Computed values

FeRh4ZnCd2 (space group P4/mmm) / DFT-r2SCAN (remark: not the ground state) / net magnetic moment: 4.88 μB/formula unit